DFT results

La(0001) [P6₃/mmc]/BaMg₂As₂(0001) [P-3m1] stack | r²SCAN+rVV10 | shortest distance across: 3.12 Å | interface dipole: 0.578 eV
L10 AuCu (space group P4/mmm) | AM05 | lowest optical phonon at the zone centre (negative if imaginary): 143.4 cm⁻¹
Sc9CO8 (space group I4/mmm) | DFT (PBEsol) | net magnetic moment: 0.0 μB per atom
Pb₂BeMgP₄ (space group No. 82) | hybrid DFT (HSE06) | formation energy: -0.1 eV per atom
Ti4Rh3Pt2 (space group C2/m) | DFT (r2SCAN) | states at the Fermi level per eV per atom of its element (Ti 3d): 0.77 | states at the Fermi level per eV per atom of its element (Rh 4d): 0.24 | states at the Fermi level per eV per atom of its element (Pt 5d): 0.22
ZrGeTe₄ (space group No. 36), electron carriers | HSE06 with spin–orbit coupling | Seebeck coefficient at 600 K (doping 1e+18 per cm³): -553 μV/K | Seebeck coefficient at 600 K (doping 1e+19 per cm³): -368 μV/K | Seebeck coefficient at 600 K (doping 1e+20 per cm³): -190 μV/K | Seebeck coefficient at 600 K (doping 1e+21 per cm³): -57 μV/K
CeHf3O8 (space group P1) | DFT (r2SCAN) | bulk modulus: 211 GPa
Al₂CuIr₂CoV₂ (space group No. 115) | DFT (r2SCAN) | interband ε2 (0.5 eV): 13 | interband ε2 (0.75 eV): 27 | interband ε2 (1 eV): 39 | interband ε2 (1.25 eV): 41 | interband ε2 (1.5 eV): 28 | interband ε2 (2 eV): 15